Simulation summary

GGA-PBEsol predicts that SnSiC2 (R3m) has a conventional cell volume (hexagonal axes) of 156.6 Å³ and a number of formula units Z of 3.